Computed values

Ti8NiSn2 (Cm) by r²SCAN -> nearest-neighbour bond length d(Ti–Ni) 2.33 Å, shortest Ti–Ti distance 2.61 Å, nearest-neighbour bond length d(Ti–Sn) 2.84 Å
PtLi₂Sb (F4̄3m, #216) by r²SCAN -> shortest Li–Li distance 2.73 Å, nearest-neighbour bond length d(Li–Pt) 2.73 Å, nearest-neighbour bond length d(Li–Sb) 2.73 Å
CsMoH2Br8 (P-1) by r2SCAN+U+rVV10 -> nearest-neighbour bond length d(H–Br) 1.46 Å, nearest-neighbour bond length d(Mo–Br) 2.48 Å, nearest-neighbour bond length d(Cs–Br) 3.74 Å
In₂Y₄O (P2₁/m, #11) by r²SCAN -> nearest-neighbour bond length d(Y–O) 2.20 Å, nearest-neighbour bond length d(Y–In) 3.10 Å